Calculated properties

MgB₂O₄ in C2/c by HSE06 -> calculated lowest direct bandgap 9.00 eV